Calculations on ScV2Al4 (I4/mmm, No. 139) with DFT (r2SCAN) (remark: metallic, and in good metals electrons carry most of the heat) yield an electronic contribution to the thermal conductivity at 300 K (Wiedemann–Franz law) of 35 W/mK, a Pugh's ratio B/G of 1.23, a v_l of 7.81 km s⁻¹, a shear wave velocity of 4.87 km s⁻¹, an average speed of sound of 5.37 km s⁻¹, a T_D of 632 K and a κ_L,min of 1.5 W/mK. With r2SCAN+rVV10, we obtain for Fm-3m Au(111) on R-3m B6P(0001), fit 3 (remark: this method failed a lab check: work of separation) an interfacial work of separation of 2.86 J m⁻². Calculations on WMo4Cr (P4/mmm, No. 123) with DFT (r2SCAN) yield a local magnetic moment on W of -0.10 μ_B and a local magnetic moment on Cr of 0.88 μ_B. With r2SCAN+rVV10, we obtain for VP2S6 (P1, No. 1) (at 300 K) a lattice heat conductivity of 7.1 W/mK, a k_L (no isotope scattering) of 7.2 W/mK, a κ_L at 100 nm grain size of 4.2 W/mK, a phonon thermal diffusivity of 4.3 mm²/s, a volumetric heat capacity at constant volume of 1.65 MJ/(m³ K) and an anharmonic phonon line width in % of frequency (heat-capacity-weighted average) of 1.1.